Simulation summary

* Ca₂O₆SnTi (No. 225): r2SCAN unit-cell volume (Z = 4) 490.1 Å³
* Cr₂F₉InO₃W₂ (No. 155): r2SCANh unit-cell volume (hexagonal axes) 680.3 Å³, number of atoms in the cell 51
* KB4CN3 (Cmcm): r2SCAN unit-cell volume 486.7 Å³, number of atoms in the cell 36
* RbCuZrSe3 (Cmcm): revPBE+D3 unit-cell volume 579.4 Å³, number of atoms in the cell 24, volume per atom 24.14 Å³
* C₅Ta₃W₂ (No. 71): revPBE unit-cell volume (20 atoms) 220.4 Å³
* Ba2Ga3Sn (P3m1): r2SCAN unit-cell volume 182.8 Å³, number of formula units Z 1
* Li2TaNbO6 (R-3): PBE unit-cell volume (hexagonal axes) 325.4 Å³, number of atoms in the cell 30
* AgS₃Ta (No. 63): r2SCAN+rVV10 unit-cell volume 367.0 Å³, number of atoms in the cell 20
* O₂ScZr₂ (No. 166): r2SCAN unit-cell volume (hexagonal axes, 15 atoms) 210.9 Å³
* Pt2Cu3Ni3 (Fmmm): HSE06 (remark: doubtful) unit-cell volume (32 atoms) 411.0 Å³
* MoS₄Sb (No. 2): r2SCAN+rVV10 unit-cell volume (Z = 12) 1618 Å³
* NiAuSn2 (P-3m1): PBEsol unit-cell volume (4 atoms) 76.89 Å³
* La2CuO4 (Cmce): r2SCAN unit-cell volume 381.4 Å³, number of formula units Z 4
* IrMo₄O₁₆Sc₃ (No. 71): r2SCAN+U unit-cell volume (Z = 2) 549.6 Å³
* Al₃AsGeMgTe₂ (No. 4): HSE06 unit-cell volume 435.7 Å³, number of formula units Z 2, volume per atom 27.23 Å³
* Hg₂O₃Zn (No. 4): r2SCAN+rVV10 unit-cell volume 193.0 Å³, number of formula units Z 2
* O₈PmSe₂Tl (No. 12): r2SCAN unit-cell volume 452.2 Å³, number of atoms in the cell 24
* MoRh (No. 123): SevenNet-l3i5 (machine-learned potential) unit-cell volume 29.93 Å³, number of atoms in the cell 2, volume per atom 14.97 Å³
* alpha-Cd₃O₆Te: r2SCAN unit-cell volume (Z = 2) 251.0 Å³, volume per atom 12.55 Å³
* Mo₂N₄TiZr (No. 99): SevenNet-l3i5 (machine-learned potential) unit-cell volume 85.04 Å³, number of atoms in the cell 8
* Bi-V: r2SCAN unit-cell volume 62.12 Å³, number of atoms in the cell 2
* GePRu₂Sc (No. 107): TM unit-cell volume 155.8 Å³, number of atoms in the cell 10, volume per atom 15.58 Å³
* CCaI (No. 12): r2SCAN+rVV10 unit-cell volume 329.3 Å³, number of formula units Z 4
* I₆MnSn₂ (No. 162): r2SCAN+U+rVV10 unit-cell volume (9 atoms) 349.4 Å³
* CsS₄Y (No. 125): r2SCAN+rVV10 unit-cell volume 302.8 Å³, number of formula units Z 2
* GaSc₂Te (No. 63): r2SCAN+rVV10 unit-cell volume (Z = 4) 357.0 Å³
* AuIn₅La (No. 123): BEEF-vdW unit-cell volume (7 atoms) 190.2 Å³
* GaO₆ScZn₃ (No. 160): LDA unit-cell volume (hexagonal axes, 33 atoms) 367.8 Å³
* FeInHf2O6 (Pca21): r2SCAN+U unit-cell volume 1015 Å³, number of atoms in the cell 80, volume per atom 12.69 Å³
* Cs₄MnPbS₄ (No. 23): PBE unit-cell volume (Z = 2) 746.2 Å³, volume per atom 37.31 Å³
* Au₃CuSn₄ (No. 51): PBEsol unit-cell volume 344.6 Å³, number of formula units Z 2
* NP₅Sr₉ (No. 8): PBEsol unit-cell volume (Z = 2) 888.6 Å³